Computed values

Ba2ZnMoO6 (Fm-3m) by DFT-PBE => volume of the conventional unit cell (40 atoms) 549.5 Å³
VRe4N3 (P-6m2) by DFT-r2SCAN => volume of the conventional unit cell (8 atoms) 85.60 Å³
Mo2N (I41/amd) by MACE-MPA-0 (machine-learned potential) => volume of the conventional unit cell 147.5 Å³, number of formula units Z 4
sodium strontium indium fluoride NaSrInF$_{6}$ (P312, #149) by DFT-r2SCAN => volume of the conventional unit cell (Z = 1) 143.1 Å³